Calculated properties

AgIn(HPO₄)₂ (space group P2₁/c, no. 14) by r²SCAN → unit-cell volume (56 atoms) 641.8 Å³
Pb₂Sn₂Se₃Te (space group Amm2, no. 38) by r²SCAN+rVV10 → unit-cell volume 458.2 Å³, number of formula units Z 2, volume per atom 28.63 Å³
Tl₂InBr₃ (space group Amm2, no. 38) by r²SCAN+rVV10 → unit-cell volume (24 atoms) 775.7 Å³, volume per atom 32.32 Å³
Ga₂BP₃ (space group Cc, no. 9) by PET-OMAD-S (machine-learned potential) → unit-cell volume (24 atoms) 401.0 Å³
TaNbV₂O₁₀ (space group Pm, no. 6) by PET-MAD-S 1.6 (machine-learned potential) (remark: doubtful: it relaxed to a cell whose proportions differ from the given one's by over 8%) → unit-cell volume 218.9 Å³, number of formula units Z 1
NbMoB (space group Cmcm, no. 63) by GGA-PBEsol → unit-cell volume (Z = 4) 151.3 Å³
cubic silicon diphosphide by r²SCAN+D4 → unit-cell volume 185.4 Å³, number of atoms in the cell 12
Zr2CN (space group P4mm) by GGA-PBE → unit-cell volume 151.1 Å³, number of formula units Z 3, volume per atom 12.59 Å³